Simulation summary

- C2/c ZnSiO3(100)/I41/amd NbBO4(110) heterointerface: r²SCAN+rVV10 with HSE06 band edges valence-band edge of ZnSiO3 above that of NbBO4 0.00429 eV, conduction-band edge of ZnSiO3 above that of NbBO4 1.25 eV
- Pm-3m SrZrO3(110) on F-43m ZnSe(110): r²SCAN+rVV10 with HSE06 band edges valence-band edge of SrZrO3 above that of ZnSe -2.04 eV, conduction-band edge of SrZrO3 above that of ZnSe 0.47 eV
- Fd-3m C(110)/F-43m InP(110) heterointerface: r²SCAN+rVV10 with HSE06 band edges valence-band edge of C above that of InP 0.16 eV, conduction-band edge of C above that of InP 4.08 eV
- Fd-3m Si(110)/P42/mnm MgF2(110) heterointerface: r²SCAN+rVV10 with HSE06 band edges valence-band edge of Si above that of MgF2 6.45 eV, conduction-band edge of Si above that of MgF2 -2.07 eV
- R-3c AlF3(10-14)/P3221 SiO2(01-11) heterointerface: r²SCAN+rVV10 with HSE06 band edges valence-band edge of AlF3 above that of SiO2 -3.36 eV, conduction-band edge of AlF3 above that of SiO2 -0.475 eV
- Fm-3m CdF2(111) on I-42d CuGaSe2(110), fit 2: r²SCAN+rVV10 with HSE06 band edges valence-band edge of CdF2 above that of CuGaSe2 -4.44 eV, conduction-band edge of CdF2 above that of CuGaSe2 -0.583 eV
- R-3m RbTbSe2(10-14)/F-43m SiC(110) heterointerface: r²SCAN+rVV10 with HSE06 band edges (remark: 4f levels left out) valence-band edge of RbTbSe2 above that of SiC -0.178 eV, conduction-band edge of RbTbSe2 above that of SiC 0.137 eV
- R3m InSe(0001)/I4/mmm Ba3In2O6(001) heterointerface: r²SCAN+rVV10 with HSE06 band edges valence-band edge of InSe above that of Ba3In2O6 -0.321 eV, conduction-band edge of InSe above that of Ba3In2O6 -1.31 eV